Simulation summary

melt-quenched amorphous Ta0.5Ti0.22Ge0.2Nb0.08O2.29 / r2SCAN+rVV10 (remark: a learned potential made the glass) / vibrational entropy S_vib at 300 K: 2.36 k_B per atom / phonon zero-point energy: 73.9 meV/atom
PtAu7 (Fm-3m, #225) / DFT-r2SCAN / energy above the hull (EAH): 4 meV/atom / cohesive energy per atom: 3.70 eV/atom / DOS at E_F: 0.26 per eV per atom / γ_band: 4.96 mJ/(mol K²) / mass per unit volume: 19 g/cm³ / energy of formation including the spin-orbit interaction: 0.004 eV/atom